Calculated properties

crystal  space group  theory  phonon entropy S_ph(50 K) [J/(mol K)]  phonon entropy S_ph(100 K) [J/(mol K)]  phonon entropy S_ph(200 K) [J/(mol K)]  phonon entropy S_ph(298 K) [J/(mol K)]  phonon entropy S_ph(600 K) [J/(mol K)]  phonon entropy S_ph(1000 K) [J/(mol K)]
Cu2FeSiSe4  I-42m  r²SCAN  35.2  100.0  204.0  275.2  408.8  509.6